r2SCAN+rVV10 shifted to the HSE06 gap predicts that Mn(C4H4N2)2(SeCN)2 (C2/m, No. 12) has a calculated absorption onset energy minus bandgap of 0.02 eV, a direct absorption onset at α = 10 μm⁻¹ of 3.66 eV, an α_dir(589 nm) of 0.00 per μm and an ideal solar cell efficiency η (thickness L = 0.5 μm, direct absorption) of 10.3 %. r2SCAN shifted to the HSE06 gap gives ErAuO3 (P2_1/m, No. 11) (remark: 4f levels left out) a calculated absorption onset energy minus bandgap of 0.42 eV, a direct absorption onset at α = 10 μm⁻¹ of 3.63 eV, an α_dir(589 nm) of 0.00 per μm and an ideal solar cell efficiency η (thickness L = 0.5 μm, direct absorption) of 4.6 %. r2SCAN+rVV10 shifted to the HSE06 gap gives Rb2AcUS4 (P2/m) a calculated absorption onset energy minus bandgap of 0.00 eV, a direct absorption onset at α = 10 μm⁻¹ of 1.49 eV, an α_dir(589 nm) of 6.9 per μm and an ideal solar cell efficiency η (thickness L = 0.5 μm, direct absorption) of 31.0 %. r2SCAN+U shifted to the HSE06 gap gives Li4V2OF7 (Cm, No. 8) a calculated absorption onset energy minus bandgap of 0.03 eV, a direct absorption onset at α = 10 μm⁻¹ of 1.36 eV and an α_dir(589 nm) of 0.00 per μm. r2SCAN shifted to the HSE06 gap + spin-orbit coupling gives Bi4TeS5 (C2/m, No. 12) a calculated absorption onset energy minus bandgap of 0.00 eV, a direct absorption onset at α = 10 μm⁻¹ of 0.98 eV, an α_dir(589 nm) of 57 per μm and an ideal solar cell efficiency η (thickness L = 0.5 μm, direct absorption) of 8.0 %. r2SCAN+rVV10 shifted to the HSE06 gap predicts that In6Br5Cl (Immm) has a calculated absorption onset energy minus bandgap of 0.02 eV, a direct absorption onset at α = 10 μm⁻¹ of 2.90 eV, an α_dir(589 nm) of 5.7 per μm and an ideal solar cell efficiency η (thickness L = 0.5 μm, direct absorption) of 31.9 %. r2SCAN+rVV10 shifted to the HSE06 gap predicts that TlAsTe2 (R3m, No. 160) has a calculated absorption onset energy minus bandgap of 0.57 eV, a direct absorption onset at α = 10 μm⁻¹ of 1.48 eV, an α_dir(589 nm) of 98 per μm and an ideal solar cell efficiency η (thickness L = 0.5 μm, direct absorption) of 10.2 %. r2SCAN+rVV10 shifted to the HSE06 gap gives monoclinic silicon arsenide a calculated absorption onset energy minus bandgap of 0.60 eV, a direct absorption onset at α = 10 μm⁻¹ of 2.88 eV, an α_dir(589 nm) of 0.83 per μm and an ideal solar cell efficiency η (thickness L = 0.5 μm, direct absorption) of 16.4 %. r2SCAN shifted to the HSE06 gap + spin-orbit coupling predicts that MgBeTe2 (P-4m2, No. 115) has a calculated absorption onset energy minus bandgap of 0.47 eV, a direct absorption onset at α = 10 μm⁻¹ of 4.14 eV, an α_dir(589 nm) of 0.00 per μm and an ideal solar cell efficiency η (thickness L = 0.5 μm, direct absorption) of 3.7 %. r2SCAN shifted to the HSE06 gap gives CaCu2F9 (P321, No. 150) a calculated absorption onset energy minus bandgap of 0.01 eV, an α_dir(589 nm) of 9.1 per μm and an ideal solar cell efficiency η (thickness L = 0.5 μm, direct absorption) of 26.0 %. r2SCAN+rVV10 shifted to the HSE06 gap gives BaTeS2 (Imm2) a calculated absorption onset energy minus bandgap of 0.44 eV, a direct absorption onset at α = 10 μm⁻¹ of 3.11 eV, an α_dir(589 nm) of 0.70 per μm and an ideal solar cell efficiency η (thickness L = 0.5 μm, direct absorption) of 15.8 %. r2SCAN+U shifted to the HSE06 gap predicts that Y2MnCrO6 (P2_1/c, No. 14) has a calculated absorption onset energy minus bandgap of 0.23 eV, a direct absorption onset at α = 10 μm⁻¹ of 3.51 eV, an α_dir(589 nm) of 0.00 per μm and an ideal solar cell efficiency η (thickness L = 0.5 μm, direct absorption) of 6.4 %. r2SCAN+rVV10 shifted to the HSE06 gap predicts that C22H12N2 (P2_1/c, No. 14) has a calculated absorption onset energy minus bandgap of 0.28 eV, a direct absorption onset at α = 10 μm⁻¹ of 2.66 eV, an α_dir(589 nm) of 0.00 per μm and an ideal solar cell efficiency η (thickness L = 0.5 μm, direct absorption) of 8.1 %. r2SCAN+U shifted to the HSE06 gap predicts that Ni2CoSbO6 (P1, No. 1) has a calculated absorption onset energy minus bandgap of 0.08 eV, a direct absorption onset at α = 10 μm⁻¹ of 2.48 eV, an α_dir(589 nm) of 0.00 per μm and an ideal solar cell efficiency η (thickness L = 0.5 μm, direct absorption) of 14.5 %. r2SCAN+rVV10 shifted to the HSE06 gap predicts that HfTe6Cl6 (Pbcm) has a calculated absorption onset energy minus bandgap of 0.08 eV, a direct absorption onset at α = 10 μm⁻¹ of 1.98 eV, an α_dir(589 nm) of 18 per μm and an ideal solar cell efficiency η (thickness L = 0.5 μm, direct absorption) of 23.4 %. r2SCAN+rVV10 shifted to the HSE06 gap gives (CH3NH3)2AgRuCl6 (P-1, No. 2) a calculated absorption onset energy minus bandgap of 0.06 eV, a direct absorption onset at α = 10 μm⁻¹ of 2.94 eV, an α_dir(589 nm) of 0.00 per μm and an ideal solar cell efficiency η (thickness L = 0.5 μm, direct absorption) of 10.5 %. r2SCAN+rVV10 shifted to the HSE06 gap gives RbBi (P2_1/c, No. 14) a calculated absorption onset energy minus bandgap of 0.07 eV, an α_dir(589 nm) of 36 per μm and an ideal solar cell efficiency η (thickness L = 0.5 μm, direct absorption) of 25.7 %. r2SCAN+rVV10 shifted to the HSE06 gap gives Sr2CaAs2 (Ibam) a calculated absorption onset energy minus bandgap of 0.30 eV, a direct absorption onset at α = 10 μm⁻¹ of 2.46 eV, an α_dir(589 nm) of 3.6 per μm and an ideal solar cell efficiency η (thickness L = 0.5 μm, direct absorption) of 19.3 %. r2SCAN+rVV10 shifted to the HSE06 gap gives C26H20N2O2S4 (P-1, No. 2) a calculated absorption onset energy minus bandgap of 0.14 eV, a direct absorption onset at α = 10 μm⁻¹ of 2.18 eV, an α_dir(589 nm) of 1.4 per μm and an ideal solar cell efficiency η (thickness L = 0.5 μm, direct absorption) of 13.6 %. r2SCAN+rVV10 shifted to the HSE06 gap gives Na6MnTe4 (P6_3mc, No. 186) a calculated absorption onset energy minus bandgap of 0.10 eV, a direct absorption onset at α = 10 μm⁻¹ of 3.31 eV, an α_dir(589 nm) of 0.00 per μm and an ideal solar cell efficiency η (thickness L = 0.5 μm, direct absorption) of 8.9 %. r2SCAN+U shifted to the HSE06 gap predicts that BaLa3Mn4O10 (Cc, No. 9) has a calculated absorption onset energy minus bandgap of 0.14 eV, a direct absorption onset at α = 10 μm⁻¹ of 1.75 eV, an α_dir(589 nm) of 16 per μm and an ideal solar cell efficiency η (thickness L = 0.5 μm, direct absorption) of 25.7 %. r2SCAN+rVV10 shifted to the HSE06 gap gives InGaS2 (C2/c) a calculated absorption onset energy minus bandgap of 0.57 eV, a direct absorption onset at α = 10 μm⁻¹ of 1.63 eV, an α_dir(589 nm) of 16 per μm and an ideal solar cell efficiency η (thickness L = 0.5 μm, direct absorption) of 17.7 %. r2SCAN+rVV10 shifted to the HSE06 gap gives CsLiZrSe3 (P2_1/m, No. 11) a calculated absorption onset energy minus bandgap of 0.22 eV, a direct absorption onset at α = 10 μm⁻¹ of 2.90 eV, an α_dir(589 nm) of 3.7 per μm and an ideal solar cell efficiency η (thickness L = 0.5 μm, direct absorption) of 20.8 %. r2SCAN+rVV10 shifted to the HSE06 gap gives SrAg2RuCl8 (P-1, No. 2) a calculated absorption onset energy minus bandgap of 0.04 eV, a direct absorption onset at α = 10 μm⁻¹ of 1.26 eV, an α_dir(589 nm) of 8.9 per μm and an ideal solar cell efficiency η (thickness L = 0.5 μm, direct absorption) of 32.0 %.